Simulation summary

r²SCAN with spin–orbit coupling gives hole carriers in Ba(ClO₃)₂·H₂O (space group C2/c) (remark: The holes are so heavy that they may hop rather than move in bands, which the calculation assumes) a highest power factor over relaxation time (300 K) of 12 ×10¹⁰ W/(m K² s), a highest power factor over relaxation time (600 K) of 12 ×10¹⁰ W/(m K² s) and a highest power factor over relaxation time (900 K) of 11 ×10¹⁰ W/(m K² s).
HSE06 with spin–orbit coupling gives hole carriers in AgP₃Se₆ (space group C2) a Seebeck coefficient at 600 K (doping 1e+18 per cm³) of 544 μV/K, a Seebeck coefficient at 600 K (doping 1e+19 per cm³) of 348 μV/K, a Seebeck coefficient at 600 K (doping 1e+20 per cm³) of 170 μV/K and a Seebeck coefficient at 600 K (doping 1e+21 per cm³) of 62 μV/K.
r²SCAN gives Tb₂Cu(SO₄)₂(TeO₃)₂ (space group P-1) an elastic constant (C11) of 129 GPa, an elastic constant (C12) of 26.0 GPa, an elastic constant (C13) of 42.6 GPa, an elastic constant (C22) of 109 GPa, an elastic constant (C23) of 40.8 GPa and an elastic constant (C33) of 89.3 GPa.
r²SCAN predicts that sulvanite Cu₃NbS₄ (space group P-43m) has a largest Pockels coefficient of 0.84 pm/V, a largest n3r of 12.8 pm/V, a largest n3r over the permittivity along the field of 1.99 pm/V and a refractive index of 2.475.
r²SCAN gives a-Si₀.₆₉Sr₀.₁₈Y₀.₁₃O₁.₆₂₇N₀.₀₈₆ (remark: a learned potential made the glass) a formation energy of -3.010 eV/atom.
r²SCAN+rVV10 gives NaCdInCl₄ (sodium cadmium indium chloride) (space group P2₁/m) an energy of formation of -1.42 eV/atom.
PBEsol predicts that YBeSi (yttrium beryllium silicide) (space group P6₃/mmc) has a phonon-limited resistivity at 300 K of 15.2 μΩ cm.
r²SCAN with HSE06 band edges gives a missing Nb atom (v(Nb)) in Li₄Ta₃NbO₁₂ (lithium tantalum niobium oxide) (space group R3) a transition level above valence band (0/-5) of 2.13 eV and a transition level below conduction band (0/-5) of 3.05 eV.
isotropic Eliashberg theory in r²SCAN predicts that InMoN₂ (indium molybdenum nitride) (space group P3m1) (spin-orbit: if heavy) has a superconducting temperature by isotropic Eliashberg theory in r2SCAN, with any correction for spin-orbit coupling of 6.9 K.
r²SCAN gives AgPdF6 (space group Cc) a Curie temperature of 24 K, a mean field temperature of 31 K, a Curie Weiss temperature of 31 K, a magnon bandwidth of 25 meV, a spin wave stiffness of 79 meV Å² and an exchange stiffness of 0.30 pJ/m.
r²SCAN+rVV10 predicts that KTl₂InBr₆ (potassium thallium indium bromide) (space group R-3) has a quadrupole coupling size (Br) of 166 MHz and a highest NQR line (Br) of 83.4 MHz.
r²SCAN shifted to the HSE06 gap predicts that RbSrZnF₆ (rubidium strontium zinc fluoride) (space group Imma) has a calculated onset above band gap of 0.07 eV, an onset of direct absorption at 10 per μm of 2.37 eV, a direct absorption at 589 nm of 4.4 per μm and an efficiency of an ideal solar cell 0.5 μm thick by direct absorption of 22.1 %.
r²SCAN+U predicts that CoU2O6 (space group P321) (at 600 K) has a median free path (heat carriers) of 24 nm, a median speed (heat carriers) of 2.3 km/s and a median lifetime (heat carriers) of 8.8 ps.
r²SCAN predicts that the Sc-Pt-Ga compound Sc₂Pt₉Ga (space group P4/mmm) has an interband ε2 (3 eV) of 21 and an interband ε2 (5 eV) of 8.7.
r²SCAN predicts that the W-Mo compound WMo (space group Imma) has a volume of 15.8 Å³/atom.
r²SCAN predicts that Y3Sn4 (space group Cmcm) has a states at Fermi level with spin-orbit coupling of 0.32 per eV per atom.
r²SCAN with spin–orbit coupling predicts that free carriers (electrons) in ZrOF₂ (space group Pca2₁) has a Seebeck coefficient at 900 K (doping 1e+18 per cm³) of -856 μV/K, a Seebeck coefficient at 900 K (doping 1e+19 per cm³) of -658 μV/K, a Seebeck coefficient at 900 K (doping 1e+20 per cm³) of -460 μV/K and a Seebeck coefficient at 900 K (doping 1e+21 per cm³) of -261 μV/K.
HSE06 gives C12H8MnN4S2 (space group C2/c) a calculated band gap of 3.06 eV.
r²SCAN predicts that the Sc-Pd-Ag compound ScPd₄Ag (space group C2/m) has a resistivity times mean free path along worst axis of 24.9 ×10⁻¹⁶ Ω m².
r²SCAN gives Ca2Ga3Si (space group Pmm2) a field gradient Vzz (Si) of 0.92 ×10²¹ V/m² and a field gradient's asymmetry (Si) of 0.35.
HSE06 gives the Ni-Ag-In compound NiAgIn (space group F-43m) a volume of 18.5 Å³/atom.
MACE-MPA-0 (machine-learned potential) predicts that Sc₂InGaO₆ (scandium indium gallium oxide) (space group R-3) (R-3 configuration, 33% heteroatomic pairs) has an energy of formation of -2.70 eV/atom.
r²SCAN predicts that AgReO₄ (silver rhenium oxide) (space group Pmn2₁) has an electron mass (along c) of 2.1 m_e, an electron mass (along b) of 2.1 m_e and an electron mass (along a) of 8.4 m_e.
r²SCAN with spin–orbit coupling predicts that Cd8Te7Se (space group F-43m) (remark: The undoped crystal's own electrons and holes change the coefficient by 10 μV/K or more up to 10¹⁸ per cm³ at 900 K, and the second set's often at heavier doping and lower temperature too. Those values hang on the gap, and on giving electrons and holes the same relaxation time. r2SCAN usually makes a gap too narrow. HSE06 gives these bands a gap of 1.12 eV) has a undoped carriers of each sign (600 K) of 6.6e+15 per cm³ and a undoped carriers of each sign (900 K) of 1.6e+17 per cm³.
r²SCAN+D3(BJ)-ATM gives Zr₃NbV₄Ge₄ (zirconium niobium vanadium germanide) (space group I4mm) a calculated band gap of 0.00 eV.
r²SCAN gives the Ba-Ni-Al compound Ba₂Ni₂Al (space group C2/c) an elastic constant (C11) of 33.0 GPa, an elastic constant (C12) of 19.6 GPa, an elastic constant (C13) of 18.5 GPa, an elastic constant (C22) of 50.0 GPa, an elastic constant (C23) of 27.1 GPa and an elastic constant (C33) of 55.0 GPa.
a learned potential predicts that a-(SiO₂)₀.₇₈(Al₂O₃)₀.₂₂ has a density of 2.369 g/cm³, a number density of 70.811 atoms/nm³ and a mean coordination of the cations of 4.064.
r²SCAN predicts that Bi₂PdIrO₈ (bismuth palladium iridium oxide) (space group P2/m) has a density of 8.90 g/cm³.
r²SCAN gives TiW5Sb2 (space group P-4m2) a density of states within about 0.2 eV of the Fermi level of 0.499 states/eV per atom.
PBEsol predicts that Cu₂NiSiO₄ (space group P2/m) (-0.8% uniaxial deformation along [001]) has a calculated band gap of 0.68 eV.
SCAN+rVV10 gives Mg3HgSe3Te (space group Pm) a volume of 28.0 Å³/atom.
r²SCAN predicts that the (100) surface of Pb2HgF6 (space group Immm) (8.2 Å film) has a surface ionization energy of 6.73 eV.